Computed values

formula; space group; case; functional; plasma energy of the conductivity under 0.5 eV by DMFT [eV]
Mn₂HS; Cmcm; double counting: fixed, bands: r2scan, kelvin: 600, wavelength: 5000; r2SCAN+DMFT at 600 K with no U on the anions and a fixed double counting, paramagnetic, from the conductivity under 0.5 eV; 2.38